DFT results

CdHg₂STe₂ (No. 36) | HSE06 | lattice constant a: 13.43 Å | lattice constant b: 7.742 Å | lattice constant c: 7.339 Å | density: 6.970 g/cm³ | mean distance to the nearest neighbour: 2.659 Å | shortest distance between two atoms: 2.563 Å
L12 CrPd₃, uniaxially strained by -0.5% along [001] | PBEsol | magnetic moment: 0.00 μB/atom